With r2SCAN, we obtain for rhombohedral Pd3TeO6 (R3) a unit cell volume (hexagonal axes, 30 atoms) of 379.5 Å³ and a volume per atom of 12.65 Å³.

Calculations on H-type La2Si2O7 (P-1) with r2SCAN yield a unit cell volume (Z = 4) of 582.1 Å³.

Calculations on monoclinic La12Cu10O31 (C2) with r2SCAN yield a unit cell volume (106 atoms) of 1513 Å³ and a volume per atom of 14.27 Å³.

Calculations on tetragonal ZrHf4N5 (I4/mmm) with PBE yield a unit cell volume of 235.9 Å³ and a number of formula units Z of 2.

With r2SCANh, we obtain for triclinic ordered Mg0.9375Zn0.0625Ge0.5Si0.5N2 (P1) a unit cell volume (64 atoms) of 704.6 Å³.

Calculations on rhombohedral Na9Ba4O (R3) with r2SCAN yield a unit cell volume (hexagonal axes) of 1857 Å³, a number of formula units Z of 3 and a volume per atom of 44.21 Å³.

Calculations on cubic ThO2 (Fm-3m) with LAK yield a unit cell volume (Z = 4) of 180.8 Å³ and a volume per atom of 15.07 Å³.

Calculations on WTa3Co7Cu (P3m1) with EAM (force field) yield a unit cell volume of 156.1 Å³, a number of atoms in the cell of 12 and a volume per atom of 13.01 Å³.

With r2SCAN, we obtain for Ag2GeF6 (P21/c) a unit cell volume (18 atoms) of 239.9 Å³.

With HSE06, we obtain for thoreaulite (SnTa2O6) a unit cell volume (Z = 4) of 468.0 Å³.

Calculations on LaY3O6 (C2) with r2SCAN yield a unit cell volume of 1262 Å³ and a number of formula units Z of 8.

With r2SCAN, we obtain for DyNi12B6 (R-3m) a unit cell volume (hexagonal axes, 57 atoms) of 560.9 Å³ and a volume per atom of 9.840 Å³.

With r2SCAN, we obtain for tetragonal Ba5Bi2OSe (P4/mmm) a unit cell volume of 343.8 Å³ and a number of formula units Z of 1.

Calculations on orthorhombic CsWCl4 (Cmcm) with r2SCAN+U yield a unit cell volume (Z = 4) of 776.4 Å³ and a volume per atom of 32.35 Å³.

With r2SCAN+rVV10, we obtain for RhIrSe3 (P21/c) a unit cell volume of 740.4 Å³ and a number of formula units Z of 8.

With PBEsol, we obtain for monoclinic CaYTeSe (Cm) a unit cell volume of 211.7 Å³ and a number of formula units Z of 2.